SrCa₅Se₆ (P6̄2m, #189) by DFT-HSE06 -> unit cell volume 328.1 Å³, number of atoms in the cell 12
AlSeI (C2/m, #12) by vdW-DF3-opt1 -> unit cell volume (Z = 4) 373.6 Å³
RbK4AuBi2 (R-3m) by DFT-r2SCAN -> volume of the conventional unit cell (hexagonal axes, Z = 3) 943.0 Å³
BeZnSi₂P₄ (I4̄2m, #121) by DFT-r2SCAN -> unit cell volume 283.0 Å³, number of atoms in the cell 16
LuSbO4 (P21/c) by DFT-PBEsol -> unit-cell volume 290.8 Å³, number of atoms in the cell 24, volume per atom 12.12 Å³
LaMn2Si2 (I4/mmm) by optB86b-vdW -> unit cell volume (10 atoms) 168.1 Å³
In₅AlN₆ (P31m, #157) by PET-OMat-S (machine-learned potential) -> unit cell volume 180.3 Å³, number of formula units Z 1, volume per atom 15.02 Å³
Li2SrSiTe4 (I-42m) by DFT-r2SCAN -> cell volume V (Z = 2) 484.6 Å³, volume per atom 30.29 Å³
BiPtAlSe₄ (C2/m, #12) by r2SCAN+rVV10 -> unit cell volume 750.7 Å³, number of atoms in the cell 28, volume per atom 26.81 Å³
HfZrTi₄N₆ (Pm, #6) by MACE-MPA-0 (machine-learned potential) -> unit cell volume 125.6 Å³, number of formula units Z 1
Lu₇BiTa₈O₃₂ (C2, #5) by r2SCANh -> unit cell volume (96 atoms) 1155 Å³, volume per atom 12.03 Å³
Sn₄ZnSe₅ (I4, #79) by DFT (LDA) -> cell volume V (20 atoms) 489.1 Å³
Zr3Ni12Al (P4/mmm) by DFT-r2SCAN -> conventional cell volume 197.4 Å³, number of atoms in the cell 16
Cs₂RbI₃ (I4/mmm, #139) by DFT-r2SCAN -> unit cell volume (12 atoms) 677.2 Å³
LaCuZn₄ (P6̄m2, #187) by DFT-r2SCAN -> cell volume V (Z = 1) 104.0 Å³, volume per atom 17.33 Å³
HfSn2S4Se2 (P-3m1) by rev-vdW-DF2 -> unit cell volume 214.3 Å³, number of atoms in the cell 9